Formula; Space group; Method; Remark; Result
KInH2O2; Pm; PBEsol; -; cell volume V (6 atoms) 75.14 Å³
LaAlGe (lanthanum aluminum germanide); P-6m2; r2SCAN; -; conventional cell volume (Z = 1) 70.99 Å³
Li2IrZn; F-43m; PET-OMAD-S (machine-learned potential); -; "volume of the conventional unit cell 206.5 Å³; number of atoms in the cell 16"
NbSiSe; P4/nmm; rVV10; -; unit cell volume (Z = 2) 114.3 Å³
ZrSeS; P3m1; RPBE; it relaxed far from the starting structure; "cell volume V 98.25 Å³; number of atoms in the cell 3"
Nb4VN6; P-31m; r2SCAN; -; "unit cell volume 236.5 Å³; number of formula units Z 2"
Ti6ZnSn2; P-62m; r2SCAN+SOC; -; "unit cell volume 162.4 Å³; number of atoms in the cell 9; volume per atom 18.04 Å³"
Zn3In2S4; P-4m2; r2SCAN+rVV10; -; unit cell volume (Z = 1) 194.1 Å³
MnMoBr4; P-42c; r2SCAN+U+rVV10; -; unit cell volume (Z = 2) 369.6 Å³
HfO2 (hafnium oxide); Pca2_1; PW91; -; "conventional cell volume 136.2 Å³; number of formula units Z 4"
Cu2Au2Ag; C2/c; EAM (force field); -; volume of the conventional unit cell (Z = 4) 301.7 Å³
L12 MnNi3; Pm-3m; PET-OMat-S (machine-learned potential); -; unit cell volume (4 atoms) 44.99 Å³
Li3Be3SiAs2; P-6m2; r2SCAN; -; "cell volume V 127.5 Å³; number of formula units Z 1"
Mn3Co3Si2; R3m; r2SCAN; -; volume of the unit cell (hexagonal axes, Z = 3) 279.9 Å³
Bi2SbGaTe6; Pm; rVV10; -; "unit-cell volume 339.0 Å³; number of atoms in the cell 10; volume per atom 33.90 Å³"
Mg6Zn2S3O2SeTe2; Pmm2; PBEsol; -; "unit cell volume 334.1 Å³; number of atoms in the cell 16"
Ni31Ge6Si6; P321; r2SCAN; -; "unit cell volume 473.9 Å³; number of atoms in the cell 43"
Li4NCl; R-3m; r2SCAN; -; volume of the conventional unit cell (hexagonal axes, Z = 3) 224.3 Å³
PtGaSi; F-43m; PBEsol; -; "volume of the unit cell 198.8 Å³; number of formula units Z 4"
VSe (vanadium monoselenide); P6_3/mmc; PBE; not the ground state; cell volume V (4 atoms) 71.11 Å³
Co5Cu2; R-3m; r2SCAN; -; "conventional cell volume (hexagonal axes) 230.1 Å³; number of atoms in the cell 21"
V2O5 (vanadium pentoxide); P-1; rev-vdW-DF2; -; "unit cell volume 93.62 Å³; number of formula units Z 1"
Rh3Co4Ag; Pmm2; SevenNet-0 (machine-learned potential); -; "unit cell volume 105.3 Å³; number of atoms in the cell 8"
InI; Cmcm; PBE; -; "volume of the unit cell 313.4 Å³; number of atoms in the cell 8"